Simulation summary

Crystal, Space group, Functional, Opposite-spin valence band edge below the VBM [eV], Conduction band edge splitting ΔEc between spin channels [eV]
Na₂VCl₆, P2₁/c, r²SCAN+U, 0.38, 0.81
UI3Cl, C2/m, r²SCAN+rVV10, 0.28, 1.04